- KTl₃Sb₂Se₆ [No. 12]: r2SCAN+rVV10 average K Bader charge 0.80 e, average Tl Bader charge 0.61 e, average Sb Bader charge 1.01 e, average Se Bader charge -0.77 e
- La2Rh4ZnGe3 [C222], As substituting for Ge (4-fold site), 1 in 9: r2SCAN meta-GGA DOS near E_F (about ±0.4 eV) 0.549 states/eV per atom